Calculated properties

Formula; Space group; Method; Permittivity at 633 nm (ε1); Permittivity at 633 nm (ε2)
LaFeGa₃; Pm-3m; r2SCAN; 2.8; 20
HfTi₃C₂As₂; P3m1; r2SCAN; 6.5; 17
Cu₃Ag; C2/m; r2SCAN; -10; 6.2
BaNiIn₃; I4mm; r2SCAN; -2.9; 15
CaYCuAg; F-43m; r2SCAN; -1.6; 5.8
CuInTiTe₃; P2₁/m; r²SCAN+rVV10; 8.7; 20
Y₃RuIn₅; P-62m; r2SCAN; 6.8; 19
LaIrGa₆; P4/mmm; r2SCAN; -2.6; 20